Formula & Theory & Remark & Result \\
\hline
CdCl2/ZrSeS vdW heterojunction & HSE06 with r²SCAN's spin-orbit shift & - & calculated Eg(ZrSeS) 1.38 eV; calculated Eg(CdCl2) 5.39 eV \\
Mo0.75W0.25Te2/HfSe2 vdW heterojunction & HSE06 with r²SCAN's spin-orbit shift & - & calculated Eg(HfSe2) 1.13 eV; calculated Eg(Mo0.75W0.25Te2) 1.33 eV \\
WSeTe/ZrSSe vdW heterojunction & HSE06 with r²SCAN's spin-orbit shift & unreliable, as it has next to no gap & calculated Eg(ZrSSe) 1.376 eV; calculated Eg(WSeTe) 1.493 eV \\
Ca(OH)2/MoTeS vdW heterojunction & HSE06 with r²SCAN's spin-orbit shift & - & calculated Eg(MoTeS) 1.49 eV; calculated Eg(Ca(OH)2) 5.13 eV \\
SnO/Mo0.25W0.75Se2 vdW heterojunction & HSE06 with r²SCAN's spin-orbit shift & - & calculated Eg(Mo0.25W0.75Se2) 1.74 eV; calculated Eg(SnO) 3.96 eV \\
HfNI/MoSeTe vdW heterojunction & HSE06 with r²SCAN's spin-orbit shift & - & calculated Eg(MoSeTe) 1.59 eV; calculated Eg(HfNI) 1.37 eV \\
SnSb2Te4/SnSe2 vdW heterojunction & HSE06 with r²SCAN's spin-orbit shift & unreliable, as it has next to no gap & calculated Eg(SnSe2) 1.45 eV; calculated Eg(SnSb2Te4) 0.585 eV \\
Mo0.75W0.25S2 on ZrSSe & HSE06 with r²SCAN's spin-orbit shift & - & calculated Eg(ZrSSe) 1.376 eV; calculated Eg(Mo0.75W0.25S2) 2.064 eV \\